Simulation summary

Within PBEsol, cubic BeCo<sub>2</sub>Ti [Fm-3m] is found to have a bulk modulus K of 210 GPa.
orthorhombic CFe<sub>2</sub>SiY [Cmcm] was studied in PBEsol, where its bulk modulus K equals 191 GPa.
IrCu3 [R-3m] was studied in r2SCAN, where its bulk modulus K equals 209 GPa.
monoclinic CsNdP<sub>4</sub>O<sub>12</sub> (cesium neodymium tetraphosphate) [P2<sub>1</sub>] was studied in r2SCAN, where its bulk modulus K equals 51 GPa.
Within r2SCAN, tetragonal Mn<sub>2</sub>PdPt<sub>9</sub> [P4/mmm] is found to have a bulk modulus K of 233 GPa.
monoclinic BLi<sub>2</sub>NaO<sub>3</sub> [P2<sub>1</sub>/c] was studied in r2SCAN, where its bulk modulus K equals 69 GPa.
γ-silicon nitride was studied in r2SCAN, where its bulk modulus K equals 322 GPa. In experiments on Si3N4 (Fd-3m), the bulk modulus is 308 GPa (γ).
orthorhombic Cs<sub>2</sub>GeHg [Cmcm] was studied in r2SCAN, where its bulk modulus K equals 14 GPa.
monoclinic Ho<sub>3</sub>NSe<sub>3</sub> [C2/c] was studied in r2SCAN, where its bulk modulus K equals 69 GPa.
tetragonal Hf<sub>2</sub>Si<sub>3</sub> [P-4m2] was studied in r2SCAN, where its bulk modulus K equals 137 GPa.
Within r2SCAN, orthorhombic Ga<sub>3</sub>LaPd [Cmcm] is found to have a bulk modulus K of 94 GPa.
cubic Pd<sub>7</sub>Zr [Fm-3m] (at 3 GPa) was studied in optPBE-vdW, where its bulk modulus K equals 179 GPa.
Within r²SCAN+U, hexagonal Ce<sub>3</sub>Cl<sub>3</sub>NbO<sub>6</sub> [P6<sub>3</sub>/m] is found to have a bulk modulus K of 100 GPa.
Within PET-OMat-S (machine-learned potential), orthorhombic SbTiV<sub>2</sub> [Ama2] is found to have a bulk modulus K of 138 GPa.
Within PBEsol, monoclinic K<sub>2</sub>O<sub>4</sub>PbZn [P2/m] is found to have a bulk modulus K of 89 GPa.
tetragonal AsErOZn [P4/nmm] was studied in r²SCAN+rVV10, where its bulk modulus K equals 91 GPa.